DFT results

Task: estimate the r2SCAN, against HSE06's band edges result for Mn incorporated on the Sc sublattice (MnSc) in scandium(III) sulfide [Fddd].
Answer: donor CTL below the CB minimum 1.32 eV, defect acceptor level above the valence band edge 1.21 eV and ionization energy of the deepest defect level, measured from the nearer band edge 0.78 eV

Q: What does r2SCAN, against HSE06's band edges give for C at an interstitial site (C_i) in silver indium sulfide [Pna21]?
A: The donor CTL below the CB minimum is 0.97 eV and the ionization energy of the deepest defect level, measured from the nearer band edge is 0.64 eV.

Task: estimate the r2SCAN, against HSE06's band edges result for N incorporated on the O sublattice (NO) in Sr2BaO3 [P-3m1].
Answer: donor CTL below the CB minimum 2.85 eV, defect acceptor level above the valence band edge 2.49 eV and ionization energy of the deepest defect level, measured from the nearer band edge 1.66 eV

Q: What does r2SCAN, against HSE06's band edges give for H at an interstitial site (H_i) in Be2PoTe [P-4m2]?
A: The donor CTL below the CB minimum is 1.45 eV, the ionization energy of the deepest defect level, measured from the nearer band edge is 0.64 eV, the defect acceptor level above the valence band edge is 0.64 eV and the ΔE_form(H_i, q = +1) at the VBM is 1.46 eV.